Simulation summary

Task: estimate the HSE06@PBE result for K₄InTaCl₁₂ (space group R3̄m, rhombohedral) ((0001) in-plane biaxial strain of +3%).
Answer: calculated energy band gap 3.42 eV